r²SCAN gives Ti5InSb2 (I4/mcm, No. 140) a ⟨ε_2^inter⟩ (800–2500 nm) of 36. r²SCAN gives YV6Ge6 (Immm, No. 71) a ⟨ε_2^inter⟩ (800–2500 nm) of 41. r²SCAN predicts that TiTaB3 (Cmcm) has a ⟨ε_2^inter⟩ (800–2500 nm) of 36. r²SCAN predicts that LaZrP2 (R-3m, No. 166) has a ⟨ε_2^inter⟩ (800–2500 nm) of 7.1. r²SCAN predicts that SrLaAu10 (Pmmm, No. 47) has a ⟨ε_2^inter⟩ (800–2500 nm) of 29. r²SCAN gives Sr3In (P4/mmm, No. 123) a ⟨ε_2^inter⟩ (800–2500 nm) of 29. r2SCAN+rVV10 gives Y4InSe3 (Cmmm) a ⟨ε_2^inter⟩ (800–2500 nm) of 18. r²SCAN gives Ca4Pd3 (R-3m, No. 166) a ⟨ε_2^inter⟩ (800–2500 nm) of 38. r²SCAN gives Pd5Ga (Cmmm, No. 65) a ⟨ε_2^inter⟩ (800–2500 nm) of 49. r²SCAN gives PtAg3 (P4/mmm) a ⟨ε_2^inter⟩ (800–2500 nm) of 22. r²SCAN gives RhInGa2 (Cmcm, No. 63) a ⟨ε_2^inter⟩ (800–2500 nm) of 32. r²SCAN gives Zr5PdSb3 (P63/mcm) a ⟨ε_2^inter⟩ (800–2500 nm) of 37.